Calculated properties

Ni5Ca in P6/mmm by GGA-PBE => net moment 2.25 μB/formula unit
NbS2Br2 in P-1 by r2SCAN+D4 => net magnetic moment 0.00 μB per formula unit
MnSrSbAs in I4/mmm by r²SCAN => net magnetic moment per f.u. 0.00 μ_B
BaNi2As2O8 in R-3 by PW91 => total magnetic moment 0.00 μB/formula unit
1T-ZrS2 by optB86b-vdW => magnetic moment 0.00 μB per formula unit
PaBaAs2 in R-3m by r2SCAN+rVV10 => magnetic moment 0.86 μB/formula unit
Al6ThCa2 in P6/mmm by r²SCAN => net moment per formula unit 0.00 μB
LiNb3O8 in P21/c by r²SCAN => magnetic moment 0.00 μB per formula unit
Sr8PdRh3O16 in I-4 by r²SCAN => net magnetic moment per f.u. 3.00 μ_B
Ir3FeO8 in Immm by r²SCAN => net magnetic moment per f.u. 3.47 μ_B
CuRhRaH6 in P-6m2 by r²SCAN => magnetic moment 0.00 μB per formula unit
FeMn3B4 in Pc by r²SCAN (remark: another spin order may be lower) => magnetic moment per formula unit 8.10 μB
NbTi2Te4 in C2/m by r²SCAN (remark: doubtful: the cells may be in different spin or electronic states, so their differences needn't come from the stated change; another spin order may be lower) => magnetic moment 0.56 μB per formula unit
TiTaRuCo in Pmmm by GGA-PBEsol (remark: another spin order may be lower) => net magnetic moment 1.50 μB per formula unit
CrZr2V2O12 in Pbcn by r²SCAN => magnetic moment 0.00 μB per formula unit
ScGa5As in P1 by r²SCAN => net magnetic moment 0.00 μB per formula unit
Pd6RuV2 in C2/m by r²SCAN => net magnetic moment 1.95 μB per formula unit
Cu3P in P-3m1 by r²SCAN => net magnetic moment 0.00 μB/formula unit
CoMoSi in F-43m by AM05 (remark: another spin order may be lower) => net moment 0.59 μB/formula unit
CdCaF4 in P4/mmm by r2SCAN+rVV10 => total spin moment 0.00 μB per formula unit
GeTe3 in P4/mmm by r2SCAN+rVV10 => total spin moment 0.00 μB/formula unit
MoAl3O6 in R32 by r2SCAN+U => net magnetic moment 0.00 μB/formula unit
CrBe4N4 in P63mc by r²SCAN => total spin moment 0.00 μB per formula unit
Bi2Rh2Sr in P4/nmm by r2SCAN+rVV10 (remark: the magnetic order is undecided) => magnetic moment 0.00 μB per formula unit